Ga4AsSb3 in Amm2, no. 38 | PET-OMAD-S (machine-learned potential) | unit cell volume (16 atoms) 432.0 Å³
NiTe5 in Cmmm, no. 65 | LDA | unit cell volume 326.0 Å³ | number of atoms in the cell 12
Al3Ti4 in Cmmm, no. 65 | HSE06 | unit cell volume (14 atoms) 224.9 Å³
In4Al3P4Bi3 in R3m, no. 160 | r2SCAN | unit cell volume (hexagonal axes, Z = 3) 1186 Å³
LiMgH3 in R3c | r2SCAN | unit cell volume (hexagonal axes) 280.8 Å³ | number of atoms in the cell 30
Rh2YP2 in P4/nmm, no. 129 | LDA | unit cell volume (Z = 2) 153.2 Å³
NiPd2Si2 in P3m1, no. 156 | GAM (remark: doubtful: it relaxed to a cell whose proportions differ from the given one's by over 8%) | unit cell volume (10 atoms) 154.7 Å³
PbTlI3 in Pm-3m, no. 221 | r2SCAN | unit cell volume 248.2 Å³ | number of atoms in the cell 5
Hf2PSe in R3m, no. 160 | r2SCAN | unit cell volume (hexagonal axes) 225.1 Å³ | number of formula units Z 3
Ru12Sc2P7 in P-6, no. 174 | r2SCAN | unit cell volume (21 atoms) 290.4 Å³
GaMn5Se8 in F-43m, no. 216 | r2SCAN | unit cell volume (56 atoms) 1242 Å³
zinc-blende GaN in F-43m, no. 216 | LDA | unit cell volume 88.31 Å³ | number of formula units Z 4
CdCu2O4 in I41/amd, no. 141 | r2SCAN+U | unit cell volume 341.6 Å³ | number of formula units Z 4
OsAgLi2Cl8 in P-1, no. 2 | r2SCAN+rVV10 | unit cell volume 269.2 Å³ | number of formula units Z 1
Zn4HgTeS4 in P1, no. 1 | r2SCAN | unit cell volume 222.7 Å³ | number of formula units Z 1 | volume per atom 22.27 Å³
W2Pb2N5 in C2/m, no. 12 | PET-OMAD-S (machine-learned potential) | unit cell volume (Z = 2) 291.6 Å³
Si in P63/mmc, no. 194 | SevenNet-l3i5 (machine-learned potential) | unit cell volume 57.88 Å³ | number of atoms in the cell 4
La3As2O7Br in P42/mnm, no. 136 | r2SCAN | unit cell volume (52 atoms) 959.4 Å³
LuY2LaO6 in P3m1, no. 156 | PBE | unit cell volume (10 atoms) 141.9 Å³
MgAgAs-type SnAuSc | LDA | unit cell volume 258.2 Å³ | number of atoms in the cell 12 | volume per atom 21.51 Å³
AlTl in Cmmm, no. 65 | PBEsol | unit cell volume 92.71 Å³ | number of atoms in the cell 4
HfGeSe in P4/nmm, no. 129 | r2SCAN | unit cell volume (6 atoms) 113.0 Å³
Ag2NiSn in P3m1 | PBEsol | unit cell volume 67.74 Å³ | number of formula units Z 1
TlV2O13I3 in Ima2, no. 46 | r2SCAN | unit cell volume 1156 Å³ | number of atoms in the cell 76 | volume per atom 15.21 Å³
Cu2MgY2 in P4/mbm, no. 127 | r2SCAN | unit cell volume 215.7 Å³ | number of formula units Z 2 | volume per atom 21.57 Å³
L12 Ni3Ti in Pm-3m, no. 221 | BEEF-vdW | unit cell volume 47.56 Å³ | number of atoms in the cell 4
MgSrCs2H6 in Fm-3m, no. 225 | r2SCAN | unit cell volume (Z = 4) 730.0 Å³
Al6Co in Cmcm, no. 63 | r2SCAN+rVV10 | unit cell volume 408.8 Å³ | number of formula units Z 4 | volume per atom 14.60 Å³
In2GaSbAs2 in Imm2 | revTPSS | unit cell volume 342.8 Å³ | number of formula units Z 2
Mg2CaAsSb in P3m1, no. 156 | r2SCANh | unit cell volume 128.8 Å³ | number of formula units Z 1
NiAl2Mn2Co3 in P-4m2, no. 115 | WC | unit cell volume (8 atoms) 91.31 Å³
RbCdYBrCl5 in P1 | HSE06 | unit cell volume (Z = 1) 309.2 Å³ | volume per atom 34.35 Å³